DFT results

We ran PET-MAD-S 1.6 (machine-learned potential) on InAlPSb (R3m) and found that its atomic volume is 27.2 Å3/atom.
We ran DFT (PBEsol) on kesterite-type copper zinc tin sulphide (uniaxially strained by -3% along [001]) and found that its min. optical phonon freq. at Γ (imag. as negative) is 74.34 cm^-1.
We ran r2SCAN + SOC on ordered chalcopyrite zinc tin diphosphide and found that its intrinsic thermopower at 900 K with a scattering rate proportional to the density of states is -649 μV/K.
We ran r2SCAN meta-GGA on K2RaAm2O7 (I4/mmm) and found that its calculated smallest valence-to-conduction band separation at the same k-point is 1.22 eV and its calculated electronic band gap E_g with SOC included is 0.97 eV.